DFT results

crystal, space group, functional, result
SrV2O5, Pmmn, "harmonic phonons (r2SCAN+U, with PBEsol+U's Born charges)", "vibrational entropy at 298 K (r2SCAN+U) 150.4 J/(mol K); harmonic lattice specific heat at T = 298 K at the r²SCAN+U level 148.8 J/(mol K); minimum phonon frequency over cell-doubling q-points calculated with r2SCAN+U (negative values indicate imaginary modes) 32 cm-1; ratio of upper to lower edge of the lowest phonon band gap (r2SCAN+U, 1 if no gap) 1.09; r2SCAN+U maximum zone-center phonon frequency without the nonanalytic correction 946 cm-1; r2SCAN+U most negative phonon frequency (0 if no imaginary modes) 0 cm-1"
ZnNi9O10, P-1, "harmonic phonons (r2SCAN+U, with PBEsol+U's Born charges)", "vibrational entropy at 298 K (r2SCAN+U) 380 J/(mol K); harmonic lattice specific heat at T = 298 K at the r²SCAN+U level 404 J/(mol K); minimum phonon frequency over cell-doubling q-points calculated with r2SCAN+U (negative values indicate imaginary modes) 95 cm-1; ratio of upper to lower edge of the lowest phonon band gap (r2SCAN+U, 1 if no gap) 1; r2SCAN+U maximum zone-center phonon frequency without the nonanalytic correction 547 cm-1; r2SCAN+U most negative phonon frequency (0 if no imaginary modes) 0 cm-1"
cubic Mn₃Fe₂Ge₃O₁₂, "Ia-3d, #230", "harmonic phonons (r2SCAN+U, with PBEsol+U's Born charges)", "vibrational entropy at 298 K (r2SCAN+U) 402 J/(mol K); harmonic lattice specific heat at T = 298 K at the r²SCAN+U level 380 J/(mol K); minimum phonon frequency over cell-doubling q-points calculated with r2SCAN+U (negative values indicate imaginary modes) 45 cm-1; ratio of upper to lower edge of the lowest phonon band gap (r2SCAN+U, 1 if no gap) 1.22; r2SCAN+U maximum zone-center phonon frequency without the nonanalytic correction 835 cm-1; r2SCAN+U most negative phonon frequency (0 if no imaginary modes) 0 cm-1"
tetragonal Li₂CaUF₈, "I-4, #82", "harmonic phonons (r2SCAN+U, with PBEsol+U's Born charges)", "vibrational entropy at 298 K (r2SCAN+U) 282 J/(mol K); harmonic lattice specific heat at T = 298 K at the r²SCAN+U level 254 J/(mol K); minimum phonon frequency over cell-doubling q-points calculated with r2SCAN+U (negative values indicate imaginary modes) 50 cm-1; ratio of upper to lower edge of the lowest phonon band gap (r2SCAN+U, 1 if no gap) 1.05; r2SCAN+U maximum zone-center phonon frequency without the nonanalytic correction 490 cm-1; softest zone-centre optic mode frequency (r²SCAN+U, negative when imaginary) 117 cm-1"